Simulation summary

## orthorhombic CdCu2S2SnTe2 in #42, (010) surface, Cu2Te2-terminated, with CdSnS2 beneath
r2SCAN+rVV10 results
workfunction: 5.3 eV

## B20 CoSi in #198
r2SCAN0 results
spin moment of cobalt: 1.23 Bohr magnetons

## trigonal Li7N3Ni2 in #164, (10-10) surface
r2SCAN results
E_vac − E_VBM: 2.4 eV

## ScI3 in R-3, Zr on Sc's site
HSE06 results
(1+/0) donor level above the valence band: 1.88 eV
donor ionization energy (1+/0): 1.16 eV
acceptor ionization energy (0/1−): 2.81 eV
(0/1−) acceptor level below the conduction band: 0.23 eV

## monolayer antimonene on Pd(111)
r2SCAN+rVV10 results
remark: the sheet didn't stay whole
energy per unit area to separate the interface into unrelaxed slabs: 2.05 J m-2
interfacial spacing: 2.26 angstrom
work function Φ of the contact: 5.36 eV
VL shift on addition of the two-dimensional layer: -0.826 eV

## fluorite-type H2Lu
r2SCAN results
transverse acoustic velocity: 2.66 km s⁻¹
Debye temperature: 398 K
experimental value: Debye temperature 361 K

## orthorhombic B13C2Li in #74, point defect V_{C}, in the growth that favours it most
r2SCAN with HSE06 band edges results
defect formation energy at mid-gap: 1.64 eV

## orthorhombic MoN4Sr3 in #31
r2SCAN results
E(VB) − E(VB−1): 0.04 eV

## orthorhombic Ga5SrZn2 in #71
r2SCAN results
CIELAB lightness L*: 89
a*: 0.00
CIE 1976 b* coordinate: 0.00
chroma in the CIE L*a*b* colour space: 0.00

## orthorhombic AgAuCa in #44
r2SCAN results
electric field gradient (EFG) Vzz at silver nuclei: 7.68 ×10²¹ V/m²
electric field gradient asymmetry η at the silver nucleus: 0.24

## tetragonal CCrFe2Sn in #123, -1.5% uniaxial strain along [001]
r2SCAN+rVV10 results
density of states within about 0.2 eV of the Fermi energy: 0.666 states/eV per atom
spin polarization around the Fermi energy: -33.49 %
max. atomic spin moment ms: 2.408 Bohr magnetons

## monoclinic GeRuSc2Si in #12
r2SCAN results
absolute value of the nuclear quadrupole coupling constant of germanium: 42.3 MHz
highest nuclear quadrupole resonance frequency of germanium: 7.05 MHz
electric field gradient (EFG) Vzz at silicon nuclei: -2.92 ×10²¹ V/m²
electric field gradient asymmetry η at the silicon nucleus: 0.51

## TlMnF4·H2O in C2/c
r2SCAN+U results
compression modulus: 28 GPa

## α-BeI2 in #72, at 300 K
r2SCAN+rVV10 results
median MFP of heat-carrying phonons: 9.0 nm
median vg (heat carriers): 1.6 km s⁻¹
κ-weighted median phonon relaxation time: 6.0 ps

## monoclinic Hf4InN in #10
r2SCAN results
remark: metallic, and in good metals electrons carry most of the heat
K/μ: 2.13
longitudinal acoustic velocity: 4.23 km s⁻¹
sound velocity vT (shear mode): 2.28 km s⁻¹
average acoustic velocity: 2.54 km s⁻¹
Debye temperature: 285 K
minimum phonon thermal conductivity: 0.69 W/m-K

## tetragonal HgRb2SnTe4 in #121, electron transport
r2SCAN + spin-orbit coupling results
remark: The undoped crystal's own electrons and holes change the coefficient by 10 μV/K or more up to 10¹⁸ per cm³ at 900 K, and the second set's often at heavier doping and lower temperature too. Those values hang on the gap, and on giving electrons and holes the same relaxation time. r2SCAN usually makes a gap too narrow. HSE06 gives these bands a gap of 1.00 eV
thermoelectric power (TEP) at 600 K with doping of 1e+18 per cubic centimetre: -427 μV K⁻¹
thermoelectric power (TEP) at 600 K with doping of 1e+19 per cubic centimetre: -239 μV K⁻¹
thermoelectric power (TEP) at 600 K with doping of 1e+20 per cubic centimetre: -93 μV K⁻¹